When AuBr<sub>3</sub>Fr<sub>4</sub> [Cmmm, no. 65] is calculated with DFT-PBEsol, the volume of the conventional unit cell is 777.1 Å³ and the number of formula units Z is 2.